Simulation summary

Formula, Space group, Case, Method, Remark, Result, lab value
Mg7Ga5, C2/m, -, r2SCAN meta-GGA, -, nearest neighbours (Mg–Ga) 2.73 Å; nearest neighbours (Ga–Ga) 2.88 Å, -
Ni24OsSi7, #221, -, GGA-PBEsol, -, density 8.87 g/cm³; states at Fermi level 0.67 per eV per atom, -
La3Cu8Ga3, C2/m, -, r2SCAN meta-GGA, -, mean Bader charge (La) 1.46 e; mean Bader charge (Cu) -0.45 e; mean Bader charge (Ga) -0.25 e, -
melt-quenched amorphous 61TiO2-39BaO (mol%), -, -, r2SCAN meta-GGA, a learned potential made the glass, static dielectric constant 16.9, -
BaCaMg17, R3m, -, r2SCAN meta-GGA, -, states at the Fermi level 0.48 per eV per atom, -
Sc6TcTl2, #189, -, r2SCAN meta-GGA, -, site moments (Tc) -0.28 μB, -
Y5RhPd4, #123, -, r2SCAN meta-GGA, -, resistivity times mean free path along worst axis 16.3 ×10⁻¹⁶ Ω m², -
UNi2Ge2, I4/mmm, +1% biaxial strain in the (100) plane, GGA-PBEsol, -, net magnetic moment 0.00 μB per atom, -
IrP3O9, #9, -, HSE06 hybrid DFT, -, computed band gap 4.30 eV, -
rhombohedral LiTaO3, -, "As_i diffusion, 5+ charge state", r2SCAN meta-GGA, "The lowest form's or the saddle's largest moves, in the smaller cell and then in HSE06, add up to over 0.8 Å, so HSE06's value is less sure", migration barrier (in all three dimensions) 3.16 eV, -
Ag5Zn2Sn, #139, -, r2SCAN meta-GGA, -, states at the Fermi level 0.26 per eV per atom, -
RuCo2Ni2, #12, "(100) slab, 10.8 Å thin film", GGA-PBEsol, -, net magnetic moment 0.88 μB per atom, -
Sr2Ag3Sn, #26, -, r2SCAN meta-GGA, -, mean Bader basin volume (Sr) 20.6 Å³; mean Bader basin volume (Ag) 28.4 Å³; mean Bader basin volume (Sn) 33.3 Å³, -
A15 Cr3Ru, #223, -, GAM, "doubtful: the average over energy may be far from the value at the Fermi level itself, and can even change the other way", density of states within about 0.2 eV of the Fermi level 1.533 states/eV per atom, -
CuZnFe4O8, #160, -, r2SCAN+U, -, net magnetic moment 0.79 μB per atom, "Cu0.5Zn0.5Fe2O4 (alloy, Fd-3m): saturation moment per atom = 0.671 μB"
Pm-3m FeNi3(100) on I41/a ZrGeO4(001), -, -, r2SCAN+rVV10, -, shortest distance across 1.94 Å; interface dipole 0.59 eV, -
BaAu2GeSe4, #23, "(001) slab, top layer AuSe2, then BaGe, from the bulk band edges", HSE06 hybrid DFT, -, surface ionization energy 5.09 eV, -
La2RhPd3Si4, #115, -, r2SCAN meta-GGA, -, width of hyperbolic range 0.00 eV; mean interband ε2 from 800 to 2500 nm 33, -
a-Fe63B14Co13Hf10, -, -, r2SCAN meta-GGA, a learned potential made the glass; this method failed its lab check, vibrational thermal conductivity at 300 K 0.69 W/(m K), -
Tl3TaSe4, #217, -, r2SCAN+rVV10 and r2SCAN, -, strongest Raman line 98 cm-1; strongest Raman line percent of area 81; strongest Raman line efficiency 8200 ×10⁻⁹ per cm per sr; total Raman efficiency 10000 ×10⁻⁹ per cm per sr; mean electronic permittivity 7.24, -
NaPO3NH3, #173, missing Na atom, r2SCAN with HSE06 band edges, further charges may be stable, transition level above valence band (0/-1) 1.85 eV; transition level below conduction band (0/-1) 5.22 eV, -
α-CuN3, -, geometry optimized with r2SCAN, DD-RSH-CAM with spin-orbit coupling, -, computed least direct gap 3.54 eV, band gap = 4.17 eV
PtCu5Al2, #55, "neutral missing Al atom, μ_Al at the Al-rich limit", r2SCAN meta-GGA, -, formation energy 1.81 eV, -
CdSiN2, #33, -, r2SCAN meta-GGA, -, volume 11.8 Å³ per atom, -